We ran r2SCAN on orthorhombic MgGaAs (space group Cmcm, orthorhombic) and found that its E$_{f}$ is -0.43 eV per atom.
When Cs2ZnSiTe4 (space group Fddd) is calculated with r2SCAN+rVV10, the mean Cs Bader volume is 41.9 Å3, the mean Zn Bader volume is 16.6 Å3, the mean Si Bader volume is 15.3 Å3 and the mean Te Bader volume is 50.0 Å3.
We ran r2SCAN+rVV10 on rhombohedral PbBi$_{6}$S$_{10}$ (space group R$\bar{3}$m, rhombohedral) and found that its energy above the convex hull is 31 meV per atom, its cohesive energy per atom is 3.34 eV per atom, its theoretical density is 6.66 g/cm³ and its E$_{form}$ (SOC) is -0.324 eV per atom.
When 69HfO$_{2}$-31SrO glass (mol%) is calculated with r2SCAN+rVV10 (remark: a learned potential made the glass), the mass per unit volume is 7.64 g/cm³.
When hexagonal Ru$_{2}$Ni (space group P$\bar{6}$2m, hexagonal) is calculated with PBEsol, the elastic constant C$_{33}$ is 548.5 GPa, the elastic constant C$_{44}$ is 117.0 GPa, the intraband plasma frequency ω$_{p}$ (isotropic average) is 4.700 eV, the basal-plane Drude plasma energy ħω_p is 4.343 eV, the Drude plasma frequency for light polarized along c is 5.342 eV and the direction-averaged ρλ is 7.093 10⁻¹⁶ Ω m².
When Al2SSeTe (space group No. 1) is calculated with PBEsol (remark: doubtful: it relaxed to a cell whose proportions differ from the given one's by over 8%), the optical absorption threshold at 10 per micron is 2.862 eV, the power reflection coefficient at 589 nm is 25.38 %, the index of refraction n for 589 nm light is 3.030, the optical constant k at λ = 589 nm is 0.032, the index of refraction n for 193 nm light is 1.748 and the optical constant k at λ = 193 nm is 2.395.
When La2CuSiAl6 (space group P4mm) is calculated with PBEsol, the ρ(300 K) is 37.4 μΩ·cm.
We ran r2SCAN+U on CaMnRuO6 (space group P312) and found that its average on-site force constant of Ca is 90 N/m, its average on-site force constant of Mn is 373 N/m, its average on-site force constant of Ru is 534 N/m and its average on-site force constant of O is 199 N/m.